Calculated properties

Compound, Symmetry, Method, R(450 nm) [%], R(550 nm) [%], R(633 nm) [%], R(650 nm) [%]
Hf3AgN, "Cmcm, #63", r²SCAN, 46, 54, 50, 50
YAg3Ga3, "P21/m, #11", r²SCAN, 64, 65, 64, 63
La4Bi2SbTe, P2/m, r²SCAN+rVV10, 36, 36, 36, 36
Ca6Au5Sn, "Immm, #71", r²SCAN, 30, 65, 76, 77
protactinium nitride, "Fm-3m, #225", r²SCAN, 26, 48, 60, 61
Y6SnSi2Te3, "C2/m, #12", r²SCAN+rVV10, 34, 36, 38, 38
Ba3CaGa3, "P63/mmc, #194", r²SCAN, 52, 52, 50, 51
CaY3S4, "I4/mmm, #139", r²SCAN, 8, 69, 83, 85
MoCrB, "Pnma, #62", r²SCAN, 52, 54, 54, 55
LaMgRh4, "F-43m, #216", r²SCAN, 58, 60, 64, 63
ScHfZrAl, "Pmmm, #47", r²SCAN, 56, 60, 64, 65
Tc2Al, "I4/mmm, #139", r²SCAN, 65, 54, 55, 55
C54 titanium digermanide, "Fddd, #70", r²SCAN, 56, 52, 52, 52
ordered Ba0.5Ca0.5Au5, "Pmmm, #47", r²SCAN, 45, 56, 63, 62
ordered Y3In0.5Al0.5, "P4/mmm, #123", r²SCAN, 43, 53, 64, 65
La2IrPd, P21/m, r²SCAN, 53, 54, 50, 50
CaY2, "I4/mmm, #139", r²SCAN, 57, 59, 60, 60
MnNiRh4Ga2, "P4/mmm, #123", r²SCAN, 55, 55, 56, 56
B20 TcSi, -, r²SCAN, 47, 51, 49, 50
PdCuSb2, "P-3m1, #164", r²SCAN, 68, 75, 77, 77
CoNi6Cu2, "P-6m2, #187", r²SCAN, 63, 69, 69, 69
Mo2CoPt, Pmmm, r²SCAN, 62, 65, 65, 65
La3Ni2, R-3c, r²SCAN, 57, 55, 58, 58
Hf2NiZn3, "Pmm2, #25", r²SCAN, 47, 48, 52, 52
La2Ag2Si3, "Cmcm, #63", r²SCAN, 51, 50, 51, 51
Ba2BiTe4, C2/m, r²SCAN+rVV10, 35, 46, 50, 50
hexagonal BaVSe3, -, r²SCAN, 28, 27, 23, 22
Cu6Au5Si, "Immm, #71", r²SCAN, 56, 64, 74, 76
YScHf2P4, "P2/m, #10", r²SCAN, 39, 33, 30, 30
ScZr2Ru2, "Cmcm, #63", r²SCAN, 48, 52, 55, 55
MgRhAl3, Pnma, r²SCAN, 62, 64, 67, 67
Zr12In3Al, P4/mmm, r²SCAN, 54, 57, 55, 55